DFT results

orthorhombic ordered PbS0.5Se0.5 (space group Fmmm) by r2SCAN → volume of the unit cell 1796 Å³, number of atoms in the cell 64
LiInS (space group Cmcm) by PET-MAD-S 1.6 (machine-learned potential) → volume of the unit cell 271.3 Å³, number of formula units Z 4
Bi3FeO (space group Pm-3m) by r2SCAN (remark: not the ground state) → unit-cell volume 116.2 Å³, number of atoms in the cell 5
La2CoCuO6 (space group R-3) by PBEsol → volume of the unit cell (hexagonal axes, 30 atoms) 335.7 Å³
tetragonal CeMg2Si2 (space group P4/mmm) by r2SCAN → cell volume V (5 atoms) 104.8 Å³
Na2CdIn (space group F-43m) by r2SCAN → cell volume (Z = 4) 384.5 Å³
tetragonal potassium sulphide (K2S) (space group P42/mnm) by r2SCAN → unit-cell volume 245.7 Å³, number of formula units Z 2, volume per atom 40.94 Å³
orthorhombic GeS3SeZr (space group Cmc21) by PET-OMat-S+D3(BJ) (machine-learned potential) → volume of the unit cell (Z = 4) 517.2 Å³, volume per atom 21.55 Å³
monoclinic Ca2O8Ru3 (space group C2/m) by r2SCAN → volume of the unit cell 332.5 Å³, number of atoms in the cell 26
α-strontium metasilicate (space group C2/c) by revPBE → unit cell volume (Z = 12) 948.0 Å³
La3CSb (space group Pm-3m) by SOGGA → volume of the unit cell (5 atoms) 132.1 Å³
orthorhombic BeNiP (space group Pnma) by r2SCAN → volume of the unit cell (12 atoms) 139.6 Å³, volume per atom 11.63 Å³
monoclinic Br2ClI3Rb2Zr (space group Cm) by PBEsol → unit cell volume (Z = 2) 668.7 Å³
tetragonal AgBaPS4 (space group I-4) by PBEsol (remark: doubtful: it relaxed to a cell whose proportions differ from the given one's by over 8%) → conventional cell volume (Z = 2) 389.6 Å³
orthorhombic AgS4Sc5Se4 (space group Imm2) by HSE06 → unit cell volume (28 atoms) 661.0 Å³, volume per atom 23.61 Å³
MgZn3Se2Te2 (space group Amm2) by vdW-DF3-opt1 → volume of the conventional unit cell (16 atoms) 422.2 Å³
GaScO3 (space group R3m) by MACE-MPA-0 (machine-learned potential) → cell volume V (hexagonal axes) 179.4 Å³, number of formula units Z 3
monoclinic BGaP2 (space group Cm) by r2SCAN → unit-cell volume 372.4 Å³, number of atoms in the cell 24
hexagonal Ge2Hf3PRu3 (space group P-62m) by r2SCAN → volume of the conventional unit cell (Z = 1) 141.8 Å³
Ru2CoNiSi8 (space group C2/m) by MACE-MPA-0 (machine-learned potential) → volume of the conventional unit cell 337.5 Å³, number of atoms in the cell 24
monoclinic Ag2Al2S3Se (space group C2) by r²SCAN+rVV10 → unit cell volume 347.7 Å³, number of formula units Z 2, volume per atom 21.73 Å³
monoclinic Br6InRb3 (space group P21/c) by r²SCAN+rVV10 → unit cell volume 731.6 Å³, number of formula units Z 2, volume per atom 36.58 Å³
orthorhombic MoPd2 (space group Cmcm) by PET-OMat-S (machine-learned potential) → unit cell volume (12 atoms) 181.2 Å³
tetragonal InLa2OSc (space group P4/mmm) by r2SCAN → unit cell volume (5 atoms) 119.0 Å³